Simulation summary

formula & space group & functional & E above hull [meV per atom] & cohesion energy [eV/atom] & D(EF) [per eV per atom] & bare Sommerfeld coefficient [mJ/(mol K²)] & ρ_calc [g/cc] \\
\hline
CaPdGa2Ge & I4mm & r²SCAN & 0.0 & 3.79 & 0.29 & 3.45 & 6.24 \\